First-principles data

crystal & symmetry & functional & energy difference between the n-type and p-type doping limits [eV] \\
\hline
RuGa$_2$ & Fddd & derived from HSE06, and from the study of doping limits (r2SCAN, against HSE06's band edges) & 1.54 \\
TlGaTi$_4$O$_{10}$ & I4/m & derived from HSE06, and from the study of doping limits (r2SCAN, against HSE06's band edges) & 0.87 \\